First-principles data

trigonal Ti₂HfCN₂ [P3̄m1] | DFT (PBEsol) | unit cell volume 61.64 Å³ | number of atoms in the cell 6